When Zr<sub>2</sub>Cu<sub>2</sub>SnSiP<sub>2</sub> in P-4m2 is calculated with PET-MAD-S 1.6 (machine-learned potential), the unit cell volume is 131.0 Å³ and the number of atoms in the cell is 8.